First-principles data

r²SCAN gives Sc6P3Se2S (C2/m) a mean Bader charge (Sc) of 1.67 e, a mean Bader charge (P) of -1.90 e, a mean Bader charge (Se) of -1.41 e and a mean Bader charge (S) of -1.50 e. r²SCAN gives FeNi3Ga2 (P-3m1) a mean Bader charge (Fe) of 0.47 e, a mean Bader charge (Ni) of -0.35 e and a mean Bader charge (Ga) of 0.29 e. r2SCAN+U+rVV10 gives RbCr2Cl6 (P-31m) a mean Bader charge (Rb) of 0.89 e, a mean Bader charge (Cr) of 1.55 e and a mean Bader charge (Cl) of -0.67 e. r²SCAN predicts that Heusler Ru2TiSn (Fm-3m) has a mean Bader charge (Ru) of -0.96 e, a mean Bader charge (Ti) of 1.48 e and a mean Bader charge (Sn) of 0.45 e.